Simulation summary

Within DFT-r2SCAN, NaCaRh$_4$Ge$_4$ (#123) is found to have an interband ε2 (3 eV) of 9.3 and an interband ε2 (5 eV) of 5.7.
Within r2SCAN+rVV10, La$_4$BiTeS$_2$ (#74) is found to have an interband ε2 (0.5 eV) of 34, an interband ε2 (0.75 eV) of 16, an interband ε2 (1 eV) of 8.7, an interband ε2 (1.25 eV) of 6.1, an interband ε2 (1.5 eV) of 6.7 and an interband ε2 (2 eV) of 4.9.
Within DFT-r2SCAN, AgPoF6 (Fm-3m) is found to have an interband ε2 (3 eV) of 0.03 and an interband ε2 (5 eV) of 0.62.
Within DFT-r2SCAN, TbPdAs (#62) is found to have an interband ε2 (3 eV) of 14 and an interband ε2 (5 eV) of 9.0.
Within r2SCAN+rVV10, La$_6$P$_2$NTe$_3$ (#12) is found to have an interband ε2 (3 eV) of 5.7 and an interband ε2 (5 eV) of 7.9.
TaRhPtCu (I-4m2) was studied in DFT-r2SCAN, where its interband ε2 (0.5 eV) equals 3.3, its interband ε2 (0.75 eV) equals 5.1, its interband ε2 (1 eV) equals 19, its interband ε2 (1.25 eV) equals 22, its interband ε2 (1.5 eV) equals 23 and its interband ε2 (2 eV) equals 22.
V$_2$Ru$_2$Ge (#166) was studied in DFT-r2SCAN, where its interband ε2 (3 eV) equals 31 and its interband ε2 (5 eV) equals 13.
AuGa$_2$Te$_4$ (#111) was studied in r2SCAN+rVV10, where its interband ε2 (0.5 eV) equals 9.5, its interband ε2 (0.75 eV) equals 4.3, its interband ε2 (1 eV) equals 2.8, its interband ε2 (1.25 eV) equals 2.7, its interband ε2 (1.5 eV) equals 2.5 and its interband ε2 (2 eV) equals 3.8.
SrBi$_2$As$_2$ (#166) was studied in r2SCAN+rVV10, where its interband ε2 (3 eV) equals 16 and its interband ε2 (5 eV) equals 7.1.
Within DFT-r2SCAN, BaPd$_6$Au$_6$ (#71) is found to have an interband ε2 (0.5 eV) of 91, an interband ε2 (0.75 eV) of 46, an interband ε2 (1 eV) of 30, an interband ε2 (1.25 eV) of 22, an interband ε2 (1.5 eV) of 18 and an interband ε2 (2 eV) of 13.
ZrGaH (#62) was studied in DFT-r2SCAN, where its interband ε2 (0.5 eV) equals 60, its interband ε2 (0.75 eV) equals 47, its interband ε2 (1 eV) equals 35, its interband ε2 (1.25 eV) equals 29, its interband ε2 (1.5 eV) equals 25 and its interband ε2 (2 eV) equals 20.
Ta$_2$S (#129) was studied in r2SCAN+rVV10, where its interband ε2 (0.5 eV) equals 72, its interband ε2 (0.75 eV) equals 55, its interband ε2 (1 eV) equals 44, its interband ε2 (1.25 eV) equals 39, its interband ε2 (1.5 eV) equals 26 and its interband ε2 (2 eV) equals 17.
LaPt4Zn (F-43m) was studied in DFT-r2SCAN, where its interband ε2 (3 eV) equals 15 and its interband ε2 (5 eV) equals 9.2.
Within DFT-r2SCAN, Pd4AgAu3 (P2/m) is found to have an interband ε2 (3 eV) of 10 and an interband ε2 (5 eV) of 4.9.
Sr$_3$Pd$_2$P$_3$ (#63) was studied in DFT-r2SCAN, where its interband ε2 (3 eV) equals 9.9 and its interband ε2 (5 eV) equals 6.2.
NiCu$_2$ (#63) was studied in DFT-r2SCAN, where its interband ε2 (3 eV) equals 11 and its interband ε2 (5 eV) equals 4.5.
Within DFT-r2SCAN, Ti$_5$Ni$_6$Zn (#71) is found to have an interband ε2 (0.5 eV) of 94, an interband ε2 (0.75 eV) of 51, an interband ε2 (1 eV) of 34, an interband ε2 (1.25 eV) of 21, an interband ε2 (1.5 eV) of 15 and an interband ε2 (2 eV) of 13.
HfPdPt6 (P4/mmm) was studied in DFT-r2SCAN, where its interband ε2 (0.5 eV) equals 98, its interband ε2 (0.75 eV) equals 93, its interband ε2 (1 eV) equals 43, its interband ε2 (1.25 eV) equals 27, its interband ε2 (1.5 eV) equals 23 and its interband ε2 (2 eV) equals 24.
FeNi3 (P-6m2) was studied in DFT-r2SCAN, where its interband ε2 (3 eV) equals 13 and its interband ε2 (5 eV) equals 5.3.
Within DFT-r2SCAN, Cu4Zn3Ga2 (R-3m) is found to have an interband ε2 (3 eV) of 14 and an interband ε2 (5 eV) of 6.0.
Within DFT-r2SCAN, Ca$_2$Ag$_2$Al$_3$ (#12) is found to have an interband ε2 (3 eV) of 9.3 and an interband ε2 (5 eV) of 4.3.
Li$_3$Au$_3$In$_2$ (#160) was studied in DFT-r2SCAN, where its interband ε2 (3 eV) equals 7.9 and its interband ε2 (5 eV) equals 4.8.
ZrNbC$_2$ (#123) was studied in DFT-r2SCAN, where its interband ε2 (0.5 eV) equals 14, its interband ε2 (0.75 eV) equals 13, its interband ε2 (1 eV) equals 9.2, its interband ε2 (1.25 eV) equals 7.5, its interband ε2 (1.5 eV) equals 6.5 and its interband ε2 (2 eV) equals 7.2.
C14 ZrAl2 (P63/mmc) was studied in DFT-r2SCAN, where its interband ε2 (0.5 eV) equals 57, its interband ε2 (0.75 eV) equals 43, its interband ε2 (1 eV) equals 40, its interband ε2 (1.25 eV) equals 41, its interband ε2 (1.5 eV) equals 29 and its interband ε2 (2 eV) equals 24.